{"formula": "CeNI", "sg": "P4/nmm", "xc": "r2SCAN+rVV10 shifted to the HSE06 gap", "calculated absorption threshold measured from the band-gap energy [eV]": 0.02, "threshold energy for direct absorption of 10 per micrometer [eV]": 2.50, "optical absorption coefficient for vertical transitions at a wavelength of 589 nm [per μm]": 0.00, "ideal solar cell efficiency for a 0.5 μm thick absorber with direct absorption only [%]": 17.4}